First-principles data

crystal & space group & functional & result & expt. \\
\hline
GaCuSe2 & Pna21 & r²SCAN & density 5.54 g/cm³; energy above competing phases 8 meV/atom; cohesive energy 3.51 eV/atom & GaCuSe2 (I-42d): cohesive energy = 3.456 eV per atom (heat of atomization); GaCuSe2 (chalcopyrite, I-42d): density = 5.56 g/cm³ \\
Fe2NaO2N & Cc & r²SCAN & density 3.93 g/cm³; energy above competing phases 54 meV/atom; cohesive energy 4.67 eV/atom & - \\
MnZn4Te5 & I-4 & r2SCAN+rVV10 & density 5.52 g/cm³; energy above competing phases 10 meV/atom; cohesive energy 2.80 eV/atom & - \\
AlBrCl4 & P2/c & rev-vdW-DF2 & density 2.65 g/cm³ & - \\
ZnCoMg & Imma & r²SCAN & density 5.70 g/cm³; energy above competing phases -3 meV/atom; cohesive energy 2.72 eV/atom; states at Fermi level 0.37 per eV per atom & - \\
SnCoLa2O6 & P21/c & r2SCAN+U & density 6.97 g/cm³; energy above competing phases -5 meV/atom & - \\
HfAgTlTe3 & Cmc21 & r²SCAN & density 7.98 g/cm³; cohesive energy 3.62 eV/atom & - \\
CaAs2O6 & P-31m & r²SCAN & density 4.58 g/cm³; energy above competing phases -86 meV/atom; cohesive energy 4.67 eV/atom & - \\
Cd3Tl2Cl8 & R-3m & r2SCAN+rVV10 & density 4.50 g/cm³; energy above competing phases 43 meV/atom; cohesive energy 2.82 eV/atom & - \\
Co3CrO8H4 & R3m & r2SCAN+rVV10 & density 4.78 g/cm³; cohesive energy 4.63 eV/atom & - \\
Sc(SCN)S & P21/m & LDA & density 2.18 g/cm³ & - \\
NiP8 & C2/m & r2SCAN+rVV10 & density 3.20 g/cm³; energy above competing phases 62 meV/atom; cohesive energy 3.79 eV/atom & - \\
Cs4UO5 & I4/m & GGA-PBEsol & density 5.54 g/cm³ & - \\
PbCs2Br6 & Fm-3m & GGA-PBE & density 4.34 g/cm³; energy above competing phases 47 meV/atom; cohesive energy 2.54 eV/atom & - \\
FeO & P21/m & r2SCAN+U & density 5.06 g/cm³; energy above competing phases 47 meV/atom & FeO (wüstite, Fm-3m): density = 5.7 g/cm³ \\
Y2RuIn & Fm-3m & r²SCAN & density 7.16 g/cm³; cohesive energy 4.64 eV/atom; states at Fermi level 0.524 per eV per atom & - \\
Fe2Ca3Ba2H13 & R3m & r²SCAN & density 3.36 g/cm³; energy above competing phases 89 meV/atom; cohesive energy 3.01 eV/atom; states at Fermi level 0.05 per eV per atom & - \\
M-fergusonite NbErO4 & - & r²SCAN & density 7.48 g/cm³; energy above competing phases -112 meV/atom & - \\
Na3LiC2O6 & C2/m & r²SCAN & density 2.62 g/cm³; energy above competing phases 16 meV/atom; cohesive energy 4.98 eV/atom & - \\
rhombohedral CeBaO3 & R-3c & r²SCAN & density 6.30 g/cm³; energy above competing phases -36 meV/atom; cohesive energy 6.33 eV/atom & CeBaO3 (tetragonal perovskite): density = 6.363 g/cm³ (theoretical density) \\
CaNb2N2 & P-3m1 & r²SCAN & density 6.13 g/cm³; energy above competing phases 164 meV/atom; cohesive energy 5.92 eV/atom; states at Fermi level 0.61 per eV per atom & - \\
YLuCl6 & R3 & r²SCAN & density 3.18 g/cm³; energy above competing phases 1 meV/atom; cohesive energy 4.63 eV/atom & - \\
Ca2NI & R-3m & GGA-PBE & density 3.97 g/cm³; energy above competing phases -63 meV/atom; cohesive energy 3.77 eV/atom & - \\
Na3YBr6 & P21/c & r²SCAN & density 3.57 g/cm³; energy above competing phases 11 meV/atom; cohesive energy 3.47 eV/atom & - \\